First-principles data

compound; symmetry; functional; remark; mixing energy relative to Cu2O and Cu2Se in the Pn-3m structure [meV/atom]
Cu4SeO; No. 215; r²SCAN0; doubtful: the cell and its end members may not have kept one structure; -1.014